Simulation summary

According to GGA-PBEsol, V₂Mn₃Al (Cmmm) (remark: doubtful) has a net moment per formula unit of 1.84 μB.